First-principles data

Crystal & Symmetry & Theory & Result \\
\hline
tetragonal NaSr4SnSe4 & I-4 & r²SCAN & unit-cell volume 4949 Å³; number of atoms in the cell 160; volume per atom 30.93 Å³ \\
tetragonal LiAgAl2Se4 & I-42m & HSE & unit-cell volume (Z = 2) 380.8 Å³; volume per atom 23.80 Å³ \\
cubic LiTiRuSb & F-43m & r²SCAN & unit-cell volume 243.2 Å³; number of atoms in the cell 16; volume per atom 15.20 Å³ \\
trigonal CaSnTeO6 & P-31c & r²SCAN & unit-cell volume 241.7 Å³; number of formula units Z 2 \\
LuRhO3 perovskite & - & r²SCAN & unit-cell volume 221.2 Å³; number of formula units Z 4 \\
Ba2AuIn4Sn3 & P-4m2 & r²SCAN & unit-cell volume (Z = 1) 302.8 Å³; volume per atom 30.28 Å³ \\
tetragonal Ni12AlSb3 & P4/mmm & GGA-PBEsol & unit-cell volume (16 atoms) 192.8 Å³; volume per atom 12.05 Å³ \\
tetragonal Sr2TeO & P4/mmm & GGA-PBEsol & unit-cell volume 113.6 Å³; number of atoms in the cell 4; volume per atom 28.39 Å³ \\
BaIn2Br4 & Pmmn & r²SCAN+rVV10 & unit-cell volume 480.6 Å³; number of formula units Z 2 \\
orthorhombic Mg2AsN3 & Cmc2_1 & r²SCAN & unit-cell volume (Z = 4) 287.3 Å³ \\
elpasolite (NaK2AlF6) & - & r²SCAN+rVV10 & unit-cell volume 518.5 Å³; number of formula units Z 4 \\
trigonal Ga3AlPAs3 & P3m1 & GFN1-xTB (tight binding) & unit-cell volume 184.0 Å³; number of formula units Z 1; volume per atom 23.00 Å³ \\
hexagonal ZrTaSi & P-62m & GGA-PBEsol & unit-cell volume 157.8 Å³; number of atoms in the cell 9 \\
orthorhombic Si4Ge3Sn & Cmm2 & r²SCAN & unit-cell volume 362.9 Å³; number of formula units Z 2; volume per atom 22.68 Å³ \\
orthorhombic PtSiO4 & Imma & r²SCAN & unit-cell volume (72 atoms) 897.8 Å³; volume per atom 12.47 Å³ \\
tetragonal TmBi2Se4Br & P4/mmm & r²SCAN & unit-cell volume (Z = 1) 234.8 Å³ \\